| Crystal | Symmetry | Method | Magnetic moment [μB/formula unit] |
|---|---|---|---|
| trigonal YOF | P-3m1 | HSE06+D3 | 0.00 |